Calculated properties

DFT-HSE06 run on La2ZnPtO6 (C2/m) finished: volume of the unit cell = 251.2 Å³, number of formula units Z = 2
r2SCAN-L run on NaSb (P21/c) finished: unit cell volume = 463.7 Å³, number of atoms in the cell = 16, volume per atom = 28.98 Å³
r2SCAN+D3(BJ) run on Hf2Ti2SnS10 (C2/m) finished: conventional cell volume (Z = 2) = 639.5 Å³
DFT-r2SCAN run on Li2MgSnS4 (P2/m) finished: cell volume (Z = 1) = 144.4 Å³, volume per atom = 18.05 Å³
GFN1-xTB (tight binding) run on CoNi2Si6 (Immm) finished: unit cell volume (Z = 2) = 259.0 Å³
DFT-r2SCAN run on Pt2Ni3TiAl6 (Amm2) finished: conventional cell volume = 322.3 Å³, number of atoms in the cell = 24
PET-OMat-S (machine-learned potential) run on Nb2C (P-3m1) finished: conventional cell volume (Z = 1) = 42.91 Å³, volume per atom = 14.30 Å³
r2SCAN+SOC run on Sn2GeSi2 (R-3m) finished: conventional cell volume (hexagonal axes) = 785.8 Å³, number of formula units Z = 6